Computed values

crystalline OsTa/amorphous Al2O3 interface / DFT-r2SCAN (remark: a learned potential made the glass; this method failed its lab check) / metal gate effective work function 4.260 eV
tetragonal MoO2(100)/trigonal Ta2N(10-10) stack / r2SCAN+rVV10 / separation work 3.45 J/m^2 / shortest interatomic distance across the interface 2.00 Å / work function difference (MoO2 minus Ta2N) 2.07 eV
MnHf2MoN2 [#99] / DFT-r2SCAN / bulk elastic modulus 194 GPa
Au2Cr3Hf4Si3O24 [#1] / DFT-r2SCAN / enthalpy of formation -2.54 eV atom⁻¹
CrSb(PO4)2 [#11] / r2SCAN+U / valence-band separation Ev1 − Ev2 within the VBM spin channel 0.00 eV
TlSrPuCl6 [#163] / r2SCAN+U / energy above the convex hull 51 meV atom⁻¹ / crystallographic density Dx 3.97 g/cm³
SrCaAu [#107] / DFT-r2SCAN / enthalpy of formation -0.56 eV atom⁻¹
NaBaNb2O6 [#65] / PBEsol+DMFT / largest persistent d-electron local moment in the paramagnet 0.102 Bohr magnetons / maximum short-time (τ = 0) d-shell moment 1.423 Bohr magnetons
GdTa3O9 [C2/m], (201) surface, ending in Gd over 2 O / DFT-r2SCAN / isotropic surface stress f (tensile positive) 2.1 N/m
LiMgPtGe [#216] / DFT-r2SCAN / Pt 5d electron count per atom (filled states) 9.2 / Pt 5d-band center vs. EF (occupied states) -3.69 eV / Ge 4s electron count per atom (filled states) 1.6 / Ge 4s-band center vs. EF (occupied states) -9.10 eV / Ge 4p electron count per atom (filled states) 3.6 / Ge 4p-band center vs. EF (occupied states) -3.51 eV
Fe3Ga [#71] / DFT-r2SCAN / Ga local moment -0.12 Bohr magnetons
TeSe2 [#5] / PET-OMat-S+D3(BJ) (machine-learned potential) (remark: doubtful: it relaxed to a cell whose proportions differ from the given one's by over 8%) / lowest zone-center optical phonon frequency (negative if imaginary) 81.88 cm-1